First-principles data

Q: What does r²SCAN+rVV10 shifted to the HSE06 gap give for triclinic C4H4BrCu3N6 in #2?
A: The index of refraction at 589 nm along a principal axis tilted 37° from a is 1.88, the n (λ = 589 nm, E at 47° to c) is 2.06 and the index of refraction at 589 nm along a principal axis tilted 21° from b is 2.11.

Task: estimate the DFT (r2SCAN) result for trigonal RbK2YbV2O8 in #164.
Answer: average volume per atom 16 Å3/atom

Q: What does DFT-PBEsol give for monoclinic Cd2MgSeTe2 in #8?
A: The lowest zone-centre optic mode frequency (negative when imaginary) is 37.96 cm^-1.

Q: What does MACE-MPA-0 (machine-learned potential) give for rhombohedral MgAl2SiO6 in #148?
A: The elastic stiffness constant C44 is 100.6 GPa, the νH is 0.230, the polycrystalline P-wave velocity is 10.12 km/s, the speed of sound (shear waves, polycrystal) is 5.993 km/s and the θD from the mean sound velocity is 943.9 K.

Task: estimate the DFT (r2SCAN) result for cubic Mn2AuS4 in #227 (remark: metallic, and in good metals electrons carry most of the heat).
Answer: bulk/shear modulus ratio 4.70, longitudinal wave speed cL 4.48 km/s, transverse sound velocity 1.83 km/s, average acoustic velocity 2.07 km/s, ΘD 232 K and minimum lattice thermal conductivity κ_min 0.64 W/m-K

Task: estimate the band alignment (HSE06, as a correction to r²SCAN) result for a (010) slab of monoclinic Tb2GaAlO6 in #14 (against: SiC) (remark: about 0.5 eV less on a face of like energy; 4f levels left out).
Answer: valence-band discontinuity ΔEv seen by holes from cubic SiC (HSE06 hybrid functional) 1.19 eV and min(CBO, VBO) vs. cubic SiC (HSE06, most stable face) 1.19 eV

Task: estimate the hybrid DFT (HSE06) result for groutite (MnO(OH)).
Answer: calculated direct gap Eg^dir 3.25 eV

Q: What does DFT (r2SCAN) give for PdAuBi in Cmcm?
A: The compression modulus is 99 GPa.